{"formula": "MgMoNi14", "sg": "P4/mmm, tetragonal", "xc": "r²SCAN", "unit cell volume [Å³]": 177.0, "number of formula units Z": 1, "volume per atom [Å³]": 11.06}
{"formula": "Cu2I2NaSr2", "sg": "P-6m2, hexagonal", "xc": "r²SCAN", "unit cell volume (7 atoms) [Å³]": 214.4, "volume per atom [Å³]": 30.63}
{"formula": "LaZn3Al2", "sg": "Cmmm", "xc": "r²SCAN", "unit cell volume [Å³]": 222.6, "number of formula units Z": 2}
{"formula": "matlockite-type SrFCl", "sg": "P4/nmm", "xc": "rev-vdW-DF2", "unit cell volume [Å³]": 119.2, "number of formula units Z": 2, "volume per atom [Å³]": 19.87}
{"formula": "La3NiPd2Sn3", "sg": "P-62m, hexagonal", "xc": "PBEsol", "unit cell volume [Å³]": 203.2, "number of atoms in the cell": 9, "volume per atom [Å³]": 22.57}
{"formula": "NiAgCu5", "sg": "I4mm", "xc": "PBEsol", "unit cell volume (Z = 2) [Å³]": 167.5}
{"formula": "PbTiO4", "sg": "Pbca", "xc": "r2SCAN+rVV10", "unit cell volume [Å³]": 576.5, "number of atoms in the cell": 48}
{"formula": "AlTe", "sg": "Fm-3m", "xc": "LDA", "unit cell volume (Z = 4) [Å³]": 189.5}
{"formula": "Cd2CuHgTe4", "sg": "Pmm2, orthorhombic", "xc": "PBEsol", "unit cell volume (Z = 1) [Å³]": 250.2, "volume per atom [Å³]": 31.27}
{"formula": "Y5NiS4", "sg": "I4/m", "xc": "vdW-DF3-opt2", "unit cell volume [Å³]": 418.2, "number of formula units Z": 2}
{"formula": "O6SnSrTe", "sg": "P312, trigonal", "xc": "r²SCAN", "unit cell volume (9 atoms) [Å³]": 131.5}
{"formula": "C2HfTa", "sg": "P4/mmm, tetragonal", "xc": "r²SCAN", "unit cell volume [Å³]": 46.84, "number of formula units Z": 1}
{"formula": "Cu2As2O7", "sg": "C2/m", "xc": "r²SCAN", "unit cell volume [Å³]": 271.7, "number of formula units Z": 2}
{"formula": "B3 aluminium arsenide", "xc": "rev-vdW-DF2", "unit cell volume [Å³]": 186.3, "number of formula units Z": 4, "volume per atom [Å³]": 23.28}
{"formula": "GeRh2SiSr", "sg": "I4mm, tetragonal", "xc": "HISS", "unit cell volume (10 atoms) [Å³]": 181.5}
{"formula": "rock-salt yttrium monoselenide", "sg": "Fm-3m, cubic", "xc": "MACE-MPA-0 (machine-learned potential)", "unit cell volume [Å³]": 192.7, "number of atoms in the cell": 8}